DFT results

crystal & space group & functional & remark & result \\
\hline
Mg$_{2}$Co$_{3}$O$_{5}$ & Imm2 & PBEsol & - & conventional cell volume 222.6 Å³; number of formula units Z 2 \\
NiCo$_{2}$Pt & P3m1 & EAM (force field) & - & volume of the conventional unit cell 48.01 Å³; number of formula units Z 1 \\
CsKF$_{2}$ & P4/mmm & LDA & - & cell volume V 86.48 Å³; number of formula units Z 1; volume per atom 21.62 Å³ \\
LuAM (LuAM) & - & HSE06 & - & unit cell volume 780.6 Å³; number of atoms in the cell 60; volume per atom 13.01 Å³ \\
MgCN$_{2}$ (magnesium cyanamide) & Pnma & PET-MAD-S 1.6 (machine-learned potential) & - & volume of the conventional unit cell 169.6 Å³; number of formula units Z 4 \\
GeSb2S4 & I-4m2 & rev-vdW-DF2 & - & cell volume V (14 atoms) 324.2 Å³; volume per atom 23.16 Å³ \\
Y$_{2}$VZnN & P4/mmm & r2SCAN & - & conventional cell volume (Z = 1) 93.30 Å³ \\
Sn$_{3}$TaC & Pm$\bar{3}$m & PBEsol & - & cell volume 96.96 Å³; number of atoms in the cell 5 \\
AgAuSe & P2$_{1}$ & r2SCAN+rVV10 & - & unit-cell volume (Z = 2) 135.8 Å³; volume per atom 22.63 Å³ \\
Ti$_{7}$Nb$_{3}$ & C2/m & PET-OMat-S (machine-learned potential) & - & volume of the unit cell 348.8 Å³; number of atoms in the cell 20 \\
Be$_{2}$BiI & P3m1 & RPBE+D3 & - & unit cell volume 107.9 Å³; number of formula units Z 1 \\
HfNb$_{2}$Ga$_{2}$ & P4/mbm & PBEsol & - & unit cell volume (10 atoms) 170.5 Å³; volume per atom 17.05 Å³ \\
K$_{2}$MnP$_{2}$S$_{7}$ & P$\bar{1}$ & r2SCAN+rVV10 & - & conventional cell volume (24 atoms) 583.0 Å³ \\
Sr$_{2}$In$_{2}$AlPb & P3m1 & PET-MAD-S 1.6 (machine-learned potential) & doubtful: it relaxed to a cell whose proportions differ from the given one's by over 8% & conventional cell volume 185.7 Å³; number of formula units Z 1; volume per atom 30.95 Å³ \\
BaPt$_{4}$Cd & F$\bar{4}$3m & SCAN+rVV10 & - & volume of the unit cell 452.1 Å³; number of atoms in the cell 24; volume per atom 18.84 Å³ \\
Li2TiVO4 & P2/m & r2SCAN+U & - & unit cell volume (8 atoms) 72.72 Å³ \\